First-principles data

r2SCAN+rVV10 gives RhRb<sub>2</sub>Cl<sub>6</sub> (space group Fm-3m) an average Bader volume per Rb atom of 25.7 Å^3, an average Bader volume per Rh atom of 12.5 Å^3 and an average Bader volume per Cl atom of 27.9 Å^3.

DFT-r2SCAN predicts that Ga<sub>4</sub>PdIr<sub>2</sub>Ba (space group R-3m) has an average Bader volume per Ba atom of 28.5 Å^3, an average Bader volume per Ir atom of 23.7 Å^3, an average Bader volume per Pd atom of 15.2 Å^3 and an average Bader volume per Ga atom of 15.2 Å^3.

r2SCAN+rVV10 gives PbAlO<sub>2</sub>H<sub>2</sub>F<sub>3</sub> (space group P-1) an average Bader volume per Pb atom of 21.1 Å^3, an average Bader volume per Al atom of 3.1 Å^3, an average Bader volume per O atom of 14.0 Å^3, an average Bader volume per H atom of 1.5 Å^3 and an average Bader volume per F atom of 13.8 Å^3.

r2SCAN+rVV10 gives Gd6IrCl11 (space group C2/m) an average Bader volume per Gd atom of 17.5 Å^3, an average Bader volume per Ir atom of 34.5 Å^3 and an average Bader volume per Cl atom of 27.4 Å^3.

DFT-r2SCAN gives Sn<sub>3</sub>AgHf<sub>5</sub> (space group P6<sub>3</sub>/mcm) an average Bader volume per Hf atom of 16.9 Å^3, an average Bader volume per Ag atom of 21.2 Å^3 and an average Bader volume per Sn atom of 27.8 Å^3.

r2SCAN+rVV10 predicts that C<sub>14</sub>H<sub>8</sub>Cl<sub>2</sub>F<sub>4</sub>Hg<sub>2</sub>O<sub>2</sub> (space group Cc) has an average Bader volume per Hg atom of 24.7 Å^3, an average Bader volume per H atom of 6.6 Å^3, an average Bader volume per C atom of 9.4 Å^3, an average Bader volume per O atom of 15.8 Å^3, an average Bader volume per Cl atom of 28.8 Å^3 and an average Bader volume per F atom of 15.7 Å^3.

DFT-r2SCAN gives Ca3Au4Al4 (space group Immm) an average Bader volume per Ca atom of 13.6 Å^3, an average Bader volume per Au atom of 35.7 Å^3 and an average Bader volume per Al atom of 10.5 Å^3.

DFT-r2SCAN gives Al<sub>2</sub>Ni<sub>9</sub>Hf (space group P4/mmm) an average Bader volume per Hf atom of 11.7 Å^3, an average Bader volume per Ni atom of 12.9 Å^3 and an average Bader volume per Al atom of 5.2 Å^3.

DFT-r2SCAN gives Mg<sub>2</sub>TlCs<sub>2</sub>F<sub>7</sub> (space group I4/mmm) an average Bader volume per Cs atom of 32.0 Å^3, an average Bader volume per Tl atom of 23.9 Å^3, an average Bader volume per Mg atom of 4.7 Å^3 and an average Bader volume per F atom of 14.1 Å^3.

DFT-r2SCAN gives Ca2Ni2Zn (space group Immm) an average Bader volume per Ca atom of 14.5 Å^3, an average Bader volume per Ni atom of 22.0 Å^3 and an average Bader volume per Zn atom of 21.5 Å^3.

DFT-r2SCAN gives TiFeAl5 (space group P4/mmm) an average Bader volume per Ti atom of 12.0 Å^3, an average Bader volume per Fe atom of 29.4 Å^3 and an average Bader volume per Al atom of 13.2 Å^3.

r2SCAN+rVV10 predicts that Bi<sub>5</sub>Sr<sub>8</sub>Cl (space group I-4) has an average Bader volume per Sr atom of 22.5 Å^3, an average Bader volume per Bi atom of 57.9 Å^3 and an average Bader volume per Cl atom of 38.7 Å^3.

r2SCAN+rVV10 predicts that C14H14N4O6 (space group P-1) has an average Bader volume per C atom of 8.3 Å^3, an average Bader volume per H atom of 3.8 Å^3, an average Bader volume per O atom of 16.5 Å^3 and an average Bader volume per N atom of 14.3 Å^3.

r2SCAN+rVV10 gives In<sub>2</sub>Ba<sub>3</sub>P<sub>4</sub> (space group C2/c) an average Bader volume per Ba atom of 28.5 Å^3, an average Bader volume per In atom of 21.4 Å^3 and an average Bader volume per P atom of 35.2 Å^3.

DFT-r2SCAN gives Ga<sub>2</sub>Ag<sub>5</sub>Mg<sub>5</sub> (space group C2/m) an average Bader volume per Mg atom of 6.4 Å^3, an average Bader volume per Ag atom of 27.4 Å^3 and an average Bader volume per Ga atom of 23.2 Å^3.

DFT-r2SCAN predicts that AgMgSr<sub>2</sub> (space group P4/mmm) has an average Bader volume per Sr atom of 23.6 Å^3, an average Bader volume per Mg atom of 44.0 Å^3 and an average Bader volume per Ag atom of 41.2 Å^3.

r2SCAN+U gives BaNiSe<sub>2</sub>O<sub>6</sub> (space group Pnma) an average Bader volume per Ba atom of 24.8 Å^3, an average Bader volume per Ni atom of 8.9 Å^3, an average Bader volume per Se atom of 14.2 Å^3 and an average Bader volume per O atom of 14.3 Å^3.

r2SCAN+U gives PuMnAgO<sub>6</sub> (space group P-31c) an average Bader volume per Ag atom of 16.7 Å^3, an average Bader volume per Mn atom of 6.8 Å^3, an average Bader volume per Pu atom of 13.5 Å^3 and an average Bader volume per O atom of 13.1 Å^3.

DFT-r2SCAN gives Au<sub>4</sub>PdMg<sub>3</sub> (space group P4/mmm) an average Bader volume per Mg atom of 5.6 Å^3, an average Bader volume per Pd atom of 17.9 Å^3 and an average Bader volume per Au atom of 25.3 Å^3.

DFT-r2SCAN predicts that Ga<sub>4</sub>CuMn<sub>2</sub> (space group I4/mmm) has an average Bader volume per Mn atom of 12.4 Å^3, an average Bader volume per Cu atom of 13.7 Å^3 and an average Bader volume per Ga atom of 16.6 Å^3.

DFT-r2SCAN gives NiRhB (space group C2/m) an average Bader volume per Ni atom of 9.9 Å^3, an average Bader volume per Rh atom of 13.5 Å^3 and an average Bader volume per B atom of 6.5 Å^3.

DFT-r2SCAN predicts that Sc<sub>8</sub>Ge<sub>3</sub>BiTe<sub>4</sub> (space group R-3m) has an average Bader volume per Sc atom of 12.1 Å^3, an average Bader volume per Ge atom of 33.0 Å^3, an average Bader volume per Bi atom of 37.7 Å^3 and an average Bader volume per Te atom of 38.1 Å^3.

DFT-r2SCAN predicts that Al<sub>4</sub>Pt<sub>4</sub>La<sub>3</sub> (space group Immm) has an average Bader volume per La atom of 20.5 Å^3, an average Bader volume per Pt atom of 32.2 Å^3 and an average Bader volume per Al atom of 8.8 Å^3.

DFT-r2SCAN gives Al<sub>10</sub>Ag<sub>2</sub>Sr (space group Fmmm) an average Bader volume per Sr atom of 18.6 Å^3, an average Bader volume per Ag atom of 22.6 Å^3 and an average Bader volume per Al atom of 17.2 Å^3.